Computed values

La3H8 (Immm); r2SCAN+rVV10; cell volume V: 260.9 Å³; number of formula units Z: 2
WGaI6 (F-43m); PBEsol; cell volume V: 1255 Å³; number of atoms in the cell: 32